Calculated properties

* NbKSiO₅ in C2/c: r2SCAN shifted to the HSE06 gap direct absorption onset at α = 1 μm⁻¹ 4.46 eV, calculated onset–gap separation (E_onset − E_gap) 0.16 eV, direct absorption onset at α = 10 μm⁻¹ 4.81 eV, direct optical absorption coefficient α at λ = 589 nm 0.00 per μm, limiting efficiency of a 0.5-micrometre-thick solar cell based on the direct absorption spectrum 0.0 %
* C7H5O2I in P21: r2SCAN+rVV10 shifted to the HSE06 gap direct absorption onset at α = 1 μm⁻¹ 3.05 eV, calculated onset–gap separation (E_onset − E_gap) 0.05 eV, direct absorption onset at α = 10 μm⁻¹ 3.06 eV, direct optical absorption coefficient α at λ = 589 nm 0.00 per μm, limiting efficiency of a 0.5-micrometre-thick solar cell based on the direct absorption spectrum 4.0 %
* SrSi₆N₈ in Imm2: r2SCAN shifted to the HSE06 gap direct absorption onset at α = 1 μm⁻¹ 4.89 eV, calculated onset–gap separation (E_onset − E_gap) 0.44 eV, direct absorption onset at α = 10 μm⁻¹ 5.61 eV, direct optical absorption coefficient α at λ = 589 nm 0.00 per μm, limiting efficiency of a 0.5-micrometre-thick solar cell based on the direct absorption spectrum 0.0 %
* Cs₃IBr₂ in P3̄m1: r2SCAN+rVV10 shifted to the HSE06 gap direct absorption onset at α = 1 μm⁻¹ 5.05 eV, calculated onset–gap separation (E_onset − E_gap) 0.08 eV, direct absorption onset at α = 10 μm⁻¹ 5.69 eV, direct optical absorption coefficient α at λ = 589 nm 0.00 per μm, limiting efficiency of a 0.5-micrometre-thick solar cell based on the direct absorption spectrum 0.0 %
* Pb₂Cl₃F in C2/m: r2SCAN+rVV10 shifted to the HSE06 gap direct absorption onset at α = 1 μm⁻¹ 4.38 eV, calculated onset–gap separation (E_onset − E_gap) 0.29 eV, direct absorption onset at α = 10 μm⁻¹ 5.11 eV, direct optical absorption coefficient α at λ = 589 nm 0.00 per μm, limiting efficiency of a 0.5-micrometre-thick solar cell based on the direct absorption spectrum 0.0 %
* RbPbIO6 in P6322: r2SCAN shifted to the HSE06 gap direct absorption onset at α = 1 μm⁻¹ 3.87 eV, calculated onset–gap separation (E_onset − E_gap) 0.82 eV, direct absorption onset at α = 10 μm⁻¹ 4.21 eV, direct optical absorption coefficient α at λ = 589 nm 0.00 per μm, limiting efficiency of a 0.5-micrometre-thick solar cell based on the direct absorption spectrum 0.8 %
* CaHBr2 in C2/m: r2SCAN+rVV10 shifted to the HSE06 gap direct absorption onset at α = 1 μm⁻¹ 6.51 eV, calculated onset–gap separation (E_onset − E_gap) 0.37 eV, direct absorption onset at α = 10 μm⁻¹ 6.72 eV, direct optical absorption coefficient α at λ = 589 nm 0.00 per μm, limiting efficiency of a 0.5-micrometre-thick solar cell based on the direct absorption spectrum 0.0 %
* Co₂TlCs₃Br₈ in P3̄m1: r2SCAN+U+rVV10 shifted to the HSE06 gap direct absorption onset at α = 1 μm⁻¹ 3.80 eV, calculated onset–gap separation (E_onset − E_gap) 0.03 eV, direct absorption onset at α = 10 μm⁻¹ 3.87 eV, direct optical absorption coefficient α at λ = 589 nm 0.00 per μm, limiting efficiency of a 0.5-micrometre-thick solar cell based on the direct absorption spectrum 0.3 %